Calculated properties

1. MoS2 (molybdenum disulfide), interstitial Ni (Ni_i) diffusion, bulk 2H, q = 0: CCSD(T) embedded in RPA+ (remark: The program warned of gap_may_close; The region's orbitals weren't clearly set apart from the rest in both structures, so the two regions may not be alike; It changes RPA+ by unusually much, and no larger region or basis confirmed that; The program warned of embedding_orbital_count_uncertain and gap_may_close; this method missed its lab check) ΔEm for migration in the (0 0 1) plane 1.43 eV
2. Ga2O3 (space group C2/m), N migration by the vacancy mechanism, β-phase, on O's site, paired with a vacancy of O, charge +1: r2SCAN migration barrier along [0 1 0] 2.34 eV, energy of the highest saddle point for an impurity jump 2.34 eV, upper bound on the migration barrier in the (1 0 0) plane 2.91 eV, upper bound to the energy barrier for migration in three dimensions 2.96 eV
3. Y2O3 (yttrium oxide), V_Y-mediated Ge_Y diffusion, bixbyite, q = -2: r2SCAN (remark: this method missed its lab check) 3D migration barrier 2.48 eV
4. SiC, Sn migration by the vacancy mechanism, 4H, on Si's site, paired with a vacancy of Si, charge -2, unpaired electrons: 2: RPA+ on r²SCAN's orbitals (remark: r2SCAN's gap at that k-point is only 0.49 eV in one structure, and the RPA is unsure at small gaps; The program warned of lost_moment; this method missed its lab check) ΔEm for migration in the (0 0 1) plane 2.93 eV
5. ZrSiO4 (zirconium silicate), interstitial Ti (Ti_i) diffusion, zircon-type, q = +4: CCSD(T) embedded in RPA+ (remark: In r2SCAN a form with the displaced host atom further from the guest, or the host further rearranged, lies up to 0.6 eV below the lowest compact form; this method missed its lab check) migration barrier along [0 0 1] 0.69 eV
6. AlN (aluminum nitride), V_Al-mediated Sn_Al diffusion, wurtzite, q = -2: RPA+ on HSE06's orbitals (remark: this method missed its lab check) ΔEm for migration in the (0 0 1) plane 2.73 eV
7. HfSiO4 (hafnium silicate), interstitial P (P_i) diffusion, zircon-type, q = +5: r2SCAN (remark: r2SCAN's barrier changed by -0.31 eV from the smaller supercell to the larger, so it may not be converged in the cell's size; In r2SCAN a form with the displaced host atom further from the guest, or the host further rearranged, lies up to 0.6 eV below the lowest compact form; this method missed its lab check) migration barrier along [0 0 1] 1.45 eV
8. GaN (gallium nitride) (space group P63mc), interstitial Mo (Mo_i) diffusion, wurtzite, q = +2, unpaired electrons: 2: r2SCAN ΔEm for migration in the (0 0 1) plane 1.31 eV, upper bound to the energy barrier for migration in three dimensions 1.66 eV
9. In2O3 (indium oxide), interstitial Mg (Mg_i) diffusion, bixbyite, q = +2: HSE06 (remark: this method missed its lab check) 3D migration barrier 1.06 eV
10. Au (space group Fm-3m), Cu migration by the vacancy mechanism, fcc, on Au's site, paired with a vacancy of Au: r2SCAN 3D migration barrier 0.51 eV, energy of the highest saddle point for an impurity jump 0.51 eV, activation energy for diffusion 0.96 eV, formation energy of a vacancy 0.46 eV, solute–vacancy binding energy Eb (Eb > 0 for attraction) 0.01 eV [experiment: Au (Fm-3m): activation energy of diffusion 170 kJ/mol (for Cu, dilute)]
11. L12-ordered Cu3Ag, Cu vacancy migration, path: the easiest: r²SCAN on a learned potential's paths migration energy ΔEm 0.59 eV
12. GaP (gallium phosphide), interstitial Br (Br_i) diffusion, zinc-blende, q = -1: RPA+ on r²SCAN's orbitals (remark: The lowest form's or the saddle's largest moves, in the smaller cell and then in HSE06, add up to over 0.8 Å, so HSE06's value is less sure; not checked against measurements) 3D migration barrier 1.18 eV
13. BAs (boron arsenide), interstitial Ta (Ta_i) diffusion, zinc-blende, q = 0, unpaired electrons: 1: r2SCAN (remark: this method missed its lab check) 3D migration barrier 3.16 eV
14. Al2O3 (alumina) (space group R-3c), interstitial Ga (Ga_i) diffusion, corundum, q = +3: r2SCAN 3D migration barrier 2.74 eV
15. NiSi2 (nickel disilicide) (space group Fm-3m), V_Ni-mediated Zr_Ni diffusion, fluorite-type: r2SCAN (remark: In r2SCAN the search met a form with two or more host atoms on other elements' sites, 2.4 eV under the path's top; The r2SCAN search in 96 sites also met a path whose top is at only about 3.2 eV) migration barrier at least along [0 1 1] 3.59 eV
16. Y3Al5O12 (space group Ia-3d), Au migration by the interstitial mechanism, garnet, charge +1: r2SCAN 3D migration barrier 0.89 eV